## La4As2TeS (Imma)
r²SCAN+rVV10 results
per-atom electron population of the occupied La(5d) states: 2.0
per-atom electron population of the occupied La(4f) states: 0.2
DOS-weighted average of E − EF over occupied La 4f states: -2.28 eV
per-atom electron population of the occupied As(4s) states: 1.5
DOS-weighted average of E − EF over occupied As 4s states: -10.54 eV
per-atom electron population of the occupied As(4p) states: 3.7

## Ti₄CuGa (Cmmm, No. 65)
r²SCAN results
per-atom electron population of the occupied Ga(4p) states: 2.9
DOS-weighted average of E − EF over occupied Ga 4p states: -2.67 eV

## InGa₆Al (P4/mmm, No. 123)
r²SCAN results
per-atom electron population of the occupied Ga(4p) states: 1.8
DOS-weighted average of E − EF over occupied Ga 4p states: -4.20 eV
per-atom electron population of the occupied Al(3p) states: 1.8
DOS-weighted average of E − EF over occupied Al 3p states: -4.85 eV

## Pd₉CuBi₂ (P4/mmm, No. 123)
r²SCAN results
per-atom electron population of the occupied Bi(6p) states: 2.9
DOS-weighted average of E − EF over occupied Bi 6p states: -4.52 eV

## Mn2WGa (Fm-3m)
r²SCAN results
per-atom electron population of the occupied Ga(4p) states: 2.8
DOS-weighted average of E − EF over occupied Ga 4p states: -3.80 eV

## Y₅In₂Te₂ (Cmce, No. 64)
r²SCAN+rVV10 results
per-atom electron population of the occupied Y(4d) states: 2.1
DOS-weighted average of E − EF over occupied Y 4d states: -2.11 eV
per-atom electron population of the occupied In(5s) states: 1.1
DOS-weighted average of E − EF over occupied In 5s states: -5.84 eV
per-atom electron population of the occupied In(5p) states: 2.6
DOS-weighted average of E − EF over occupied In 5p states: -1.76 eV

## CeSmN₂ (R3̄m, No. 166)
r²SCAN results
per-atom electron population of the occupied N(2p) states: 4.0
DOS-weighted average of E − EF over occupied N 2p states: -2.83 eV

## NaCdIn₂ (Cmcm, No. 63)
r²SCAN results
per-atom electron population of the occupied Cd(4d) states: 9.9
DOS-weighted average of E − EF over occupied Cd 4d states: -9.33 eV
per-atom electron population of the occupied In(5s) states: 1.4
DOS-weighted average of E − EF over occupied In 5s states: -5.35 eV
per-atom electron population of the occupied In(5p) states: 2.5
DOS-weighted average of E − EF over occupied In 5p states: -2.53 eV